## Li4B4TeSSe6 (space group P1)
BEEF-vdW results
calculated band gap: 2.1 eV